{"compound": "L12 Pd3La", "space_group": "Pm-3m, no. 221", "method": "r2SCAN", "volume of the unit cell (Z = 1) [Å³]": 74.15, "volume per atom [Å³]": 18.54}
{"compound": "AlMgBa2BO6", "space_group": "R3m, no. 160", "method": "r²SCAN+D4", "volume of the unit cell (hexagonal axes) [Å³]": 438.0, "number of formula units Z": 3, "volume per atom [Å³]": 13.27}
{"compound": "CdHgCl4", "space_group": "C2/m", "method": "PBE+D3(BJ)", "volume of the unit cell [Å³]": 306.4, "number of formula units Z": 2}
{"compound": "InCuPtTi", "space_group": "F-43m, no. 216", "method": "LDA", "volume of the unit cell (Z = 4) [Å³]": 241.2}
{"compound": "FeRuSrO6", "space_group": "P312, no. 149", "method": "PBEsol", "remark": "doubtful", "volume of the unit cell (Z = 1) [Å³]": 115.0, "volume per atom [Å³]": 12.78}
{"compound": "HgPt", "space_group": "P4/n, no. 85", "method": "r2SCAN", "volume of the unit cell [Å³]": 485.5, "number of formula units Z": 12}
{"compound": "Ni4Zr3", "space_group": "I4/mmm, no. 139", "method": "EAM (force field)", "remark": "doubtful: it relaxed to a cell whose proportions differ from the given one's by over 8%", "volume of the unit cell [Å³]": 210.0, "number of formula units Z": 2}
{"compound": "AlGaIn2N4", "space_group": "Ama2, no. 40", "method": "PBE", "volume of the unit cell [Å³]": 431.3, "number of formula units Z": 4}
{"compound": "NbHfCN", "space_group": "R3m, no. 160", "method": "PBE", "volume of the unit cell (hexagonal axes) [Å³]": 138.7, "number of formula units Z": 3}
{"compound": "NaBiTe2", "space_group": "R-3m", "method": "MACE-MPA-0 (machine-learned potential)", "volume of the unit cell (hexagonal axes, Z = 3) [Å³]": 403.0}
{"compound": "CsNi20Sn4Te8", "space_group": "P4/mmm", "method": "r²SCAN+rVV10", "volume of the unit cell (Z = 1) [Å³]": 680.8, "volume per atom [Å³]": 20.63}
{"compound": "ordered Hg0.2Cd0.8Se", "space_group": "R3m, no. 160", "method": "r2SCAN", "volume of the unit cell (hexagonal axes) [Å³]": 869.6, "number of atoms in the cell": 30}
{"compound": "IrMgBr6", "space_group": "C2/m, no. 12", "method": "r²SCAN+rVV10", "volume of the unit cell (Z = 2) [Å³]": 453.4}
{"compound": "Ba3Ge2Bi", "space_group": "Pmc21, no. 26", "method": "r2SCAN", "volume of the unit cell [Å³]": 453.0, "number of atoms in the cell": 12, "volume per atom [Å³]": 37.75}
{"compound": "L12 Pd3Sn", "space_group": "Pm-3m", "method": "r2SCAN", "volume of the unit cell (4 atoms) [Å³]": 64.36, "volume per atom [Å³]": 16.09}
{"compound": "Mn4Co3", "space_group": "I4/mmm", "method": "r2SCAN", "volume of the unit cell (Z = 2) [Å³]": 166.6}
{"compound": "SnNiMn", "space_group": "Cmcm, no. 63", "method": "r2SCAN", "volume of the unit cell [Å³]": 184.2, "number of atoms in the cell": 12, "volume per atom [Å³]": 15.35}
{"compound": "beta-MoB", "space_group": "Cmcm", "method": "r2SCAN", "volume of the unit cell (Z = 4) [Å³]": 82.40}
{"compound": "GeBiSbTe4", "space_group": "I-4m2, no. 119", "method": "r2SCAN", "volume of the unit cell [Å³]": 460.4, "number of formula units Z": 2}
{"compound": "NbPdCu4", "space_group": "F-43m", "method": "PET-OMat-S (machine-learned potential)", "volume of the unit cell [Å³]": 316.6, "number of atoms in the cell": 24, "volume per atom [Å³]": 13.19}
{"compound": "Sn3AuOs8Ta9Sb6", "space_group": "P31m, no. 157", "method": "r2SCAN", "volume of the unit cell [Å³]": 539.5, "number of atoms in the cell": 27, "volume per atom [Å³]": 19.98}
{"compound": "calcium telluride", "space_group": "P63/mmc, no. 194", "method": "r²SCAN+rVV10", "volume of the unit cell (Z = 4) [Å³]": 257.1}
{"compound": "Al2GaSbP2", "space_group": "P3m1, no. 156", "method": "PBE", "volume of the unit cell (6 atoms) [Å³]": 142.4}
{"compound": "MoNb3N3", "space_group": "Immm, no. 71", "method": "SevenNet-l3i5 (machine-learned potential)", "volume of the unit cell (14 atoms) [Å³]": 165.8, "volume per atom [Å³]": 11.84}